Al2Fe2ReCr3 [Fmmm]
functional: AM05
remark: doubtful: it includes the strain energy of another functional's geometry
excess enthalpy over a mechanical mixture of Pmmm Cr2FeAl and Pmmm Re2FeAl: -46.77 meV per atom